First-principles data

At the r²SCAN level, CaAu8Sn3 (space group R3m, rhombohedral) shows an energy above the convex hull of 112 meV atom⁻¹, an E_coh of 3.44 eV/atom, a DOS at the Fermi level of 0.28 per eV per atom, a bare electronic specific heat coefficient γ of 7.8 mJ/(mol K²), a density of 13.13 g/cm³ and a formation energy per atom including spin-orbit coupling of -0.173 eV/atom.